First-principles data

Compound	Symmetry	Method	Reflectivity at 450 nm [%]	Reflectivity at 550 nm [%]	Reflectivity at 633 nm [%]	Reflectivity at 650 nm [%]
Pr2Pd2Cd	P4/mbm	r²SCAN	46	53	51	52
monoclinic La$_{3}$Ir$_{4}$Ga$_{2}$	C2/m, #12	r²SCAN	50	52	54	55
cubic CaMgTl$_{2}$	Fm$\bar{3}$m, #225	r²SCAN	44	84	88	89
monoclinic CuGa$_{5}$	P2$_{1}$/m, #11	r²SCAN	76	73	70	70
orthorhombic Ba$_{2}$ZnSi	Amm2, #38	r²SCAN	42	41	39	39
tetragonal SrPd$_{2}$Sn$_{2}$	I4/mmm, #139	r²SCAN	36	45	58	60
cubic MgZrCuZn	F$\bar{4}$3m, #216	r²SCAN	54	49	52	54
tetragonal Fe$_{6}$IrSi	P4/mmm, #123	r²SCAN	54	58	62	62